Calculated properties

NiPd4Pt (P2/m) by DFT (r2SCAN) → magnitude of the Ni spin magnetic moment with spin-orbit coupling 1.20 μ_B, magnitude of the Pd spin magnetic moment with spin-orbit coupling 0.28 μ_B, magnitude of the Pt spin magnetic moment with spin-orbit coupling 0.30 μ_B, total spin magnetization with SOC 2.50 μB per formula unit